Calculated properties

Crystal	Symmetry	Functional	Result
monoclinic WMoC<sub>2</sub>S<sub>2</sub>	#8	LDA	unit cell volume 142.8 Å³; number of formula units Z 2
orthorhombic bismuth sulfide bromide	#59	HSE06+D3	cell volume (6 atoms) 174.4 Å³
tetragonal ordered Mg<sub>3</sub>In<sub>0.5</sub>Al<sub>0.5</sub>	#123	r²SCAN	unit-cell volume 171.7 Å³; number of atoms in the cell 8
rhombohedral ZnAl<sub>2</sub>GeO<sub>6</sub>	#146	r²SCAN	unit cell volume (hexagonal axes, Z = 3) 272.4 Å³; volume per atom 9.080 Å³
4H-BaRuO3	P63/mmc	SevenNet-l3i5 (machine-learned potential)	conventional cell volume 282.2 Å³; number of formula units Z 4
tetragonal Rh<sub>2</sub>NiAl<sub>3</sub>	#123	HSEsol	unit-cell volume 74.50 Å³; number of atoms in the cell 6
hexagonal Zr<sub>6</sub>PdSe<sub>2</sub>	#189	r2SCAN+SOC	unit cell volume 181.2 Å³; number of atoms in the cell 9; volume per atom 20.13 Å³
BaNa2HfSe4	I-42m	PBEsol	unit cell volume 467.7 Å³; number of formula units Z 2; volume per atom 29.23 Å³
rhombohedral In<sub>3</sub>Ga<sub>4</sub>Sb<sub>3</sub>As<sub>4</sub>	#160	PET-OMat-S (machine-learned potential)	unit cell volume (hexagonal axes, 42 atoms) 1219 Å³
Rh3Ag2Sb	P-3m1	r²SCAN	cell volume V (6 atoms) 94.75 Å³; volume per atom 15.79 Å³
tetragonal LaAg<sub>2</sub>Ga<sub>2</sub>	#139	PET-OMat-S (machine-learned potential)	unit cell volume 215.5 Å³; number of formula units Z 2
orthorhombic LaCuAl<sub>3</sub>	#42	PBEsol	volume of the conventional unit cell 383.7 Å³; number of atoms in the cell 20
hexagonal YNiAl	#189	PET-OMat-S (machine-learned potential)	conventional cell volume (9 atoms) 163.4 Å³
Nb3Co3C	Fd-3m	r²SCAN	volume of the conventional unit cell (Z = 16) 1472 Å³
tetragonal Cu<sub>2</sub>ZnI<sub>4</sub>	#121	PBEsol	volume of the unit cell 417.5 Å³; number of formula units Z 2
Cs2SiSe3	C2/m	r²SCAN	volume of the conventional unit cell (Z = 4) 907.7 Å³